GGA-PBEsol gives Ir₂MoGa in I4/mmm, #139 a unit cell volume of 114.7 Å³ and a number of atoms in the cell of 8. GGA-PBEsol predicts that half-Heusler TiPtGe in F-43m has a unit cell volume of 207.4 Å³ and a number of atoms in the cell of 12. r²SCAN predicts that Ti2RuCoSi2 in Pmn21 has a unit cell volume of 163.9 Å³ and a number of formula units Z of 2. PBE+U predicts that B1 FeO has a unit cell volume of 84.24 Å³ and a number of atoms in the cell of 8. r²SCAN gives UMn₃B₂ in P6/mmm, #191 a unit cell volume (6 atoms) of 70.80 Å³ and a volume per atom of 11.80 Å³. GGA-PBEsol gives CoNiSi₂ in Pmm2, #25 a unit cell volume (Z = 1) of 44.34 Å³ and a volume per atom of 11.08 Å³. optB86b-vdW predicts that AgSbF₈ in P-1, #2 has a unit cell volume of 142.2 Å³, a number of atoms in the cell of 10 and a volume per atom of 14.22 Å³. r2SCAN+rVV10 gives Cs₂KTlSb₂ in Ibam, #72 a unit cell volume (24 atoms) of 1026 Å³ and a volume per atom of 42.76 Å³. r²SCAN predicts that Ra₄AsP₃H₄ in R3m, #160 has a unit cell volume (hexagonal axes) of 995.4 Å³ and a number of atoms in the cell of 36. r2SCAN+rVV10 predicts that FePbAs in P4/nmm, #129 has a unit cell volume (Z = 2) of 127.4 Å³. r2SCAN+rVV10 predicts that MgZr₂SnSe₆ in R3, #146 has a unit cell volume (hexagonal axes) of 765.9 Å³, a number of formula units Z of 3 and a volume per atom of 25.53 Å³. r2SCAN+rVV10 predicts that Ru₃AlSb₄ in P4/nmm, #129 has a unit cell volume of 309.3 Å³ and a number of atoms in the cell of 16.